Computed values

Formula & Symmetry & Functional & Remark & Result \\
\hline
Cd5 Hg1 O6 & C2/m, No. 12 & r2SCAN+SOC & The undoped crystal's own electrons and holes change the coefficient by 10 μV/K or more up to 10²¹ per cm³ at 300 K, up to 10²¹ at 600 K and up to 10²¹ at 900 K, and the second set's often at heavier doping and lower temperature too. Those values hang on the overlap, and on giving electrons and holes the same relaxation time. r2SCAN can close a real gap & thermoelectric power of the undoped crystal at 300 K with density-of-states scattering -115 uV/K; thermoelectric power of the undoped crystal at 600 K with density-of-states scattering -58 uV/K; thermoelectric power of the undoped crystal at 900 K with density-of-states scattering -40 uV/K \\
BaPt4As6 & C2/c & HSE06+SOC & - & thermoelectric power of the undoped crystal at 300 K with density-of-states scattering -379 uV/K; thermoelectric power of the undoped crystal at 600 K with density-of-states scattering -301 uV/K; thermoelectric power of the undoped crystal at 900 K with density-of-states scattering -262 uV/K \\
Bi1 Rb1 S2 & R-3m, No. 166 & HSE06+SOC & - & thermoelectric power of the undoped crystal at 900 K with density-of-states scattering -780 uV/K \\
ZrNiSi & Pnma & HSE06+SOC & - & thermoelectric power of the undoped crystal at 300 K with density-of-states scattering -16 uV/K; thermoelectric power of the undoped crystal at 600 K with density-of-states scattering -12 uV/K; thermoelectric power of the undoped crystal at 900 K with density-of-states scattering -11 uV/K \\
L12 LuAl₃ & - & r2SCAN+SOC & The undoped crystal's own electrons and holes change the coefficient by 10 μV/K or more up to 10²¹ per cm³ at 300 K, up to 10²¹ at 600 K and up to 10²¹ at 900 K, and the second set's often at heavier doping and lower temperature too. Those values, of which some even have their sign reversed, hang on the overlap, and on giving electrons and holes the same relaxation time. r2SCAN can close a real gap. HSE06 gives these bands no gap & thermoelectric power of the undoped crystal at 300 K with density-of-states scattering 5 uV/K; thermoelectric power of the undoped crystal at 600 K with density-of-states scattering 4 uV/K; thermoelectric power of the undoped crystal at 900 K with density-of-states scattering 3 uV/K \\
LaRh3Si2 & P6/mmm & r2SCAN+SOC & The undoped crystal's own electrons and holes change the coefficient by 10 μV/K or more up to 10²¹ per cm³ at 300 K, up to 10²¹ at 600 K and up to 10²¹ at 900 K, and the second set's often at heavier doping and lower temperature too. Those values, of which some even have their sign reversed, hang on the overlap, and on giving electrons and holes the same relaxation time & thermoelectric power of the undoped crystal at 300 K with density-of-states scattering -10 uV/K; thermoelectric power of the undoped crystal at 600 K with density-of-states scattering -17 uV/K; thermoelectric power of the undoped crystal at 900 K with density-of-states scattering -21 uV/K \\
AgCdInS3 & Cm & r2SCAN+SOC & The undoped crystal's own electrons and holes change the coefficient by 10 μV/K or more up to 10¹⁸ per cm³ at 600 K and up to 10¹⁹ at 900 K, and the second set's often at heavier doping and lower temperature too. Those values, of which some even have their sign reversed, hang on the gap, and on giving electrons and holes the same relaxation time. r2SCAN usually makes a gap too narrow. HSE06 gives these bands a gap of 1.25 eV & thermoelectric power of the undoped crystal at 600 K with density-of-states scattering -472 uV/K; thermoelectric power of the undoped crystal at 900 K with density-of-states scattering -311 uV/K \\
Bi2ZnO4 & C2/m & r2SCAN+SOC & - & thermoelectric power of the undoped crystal at 900 K with density-of-states scattering -864 uV/K \\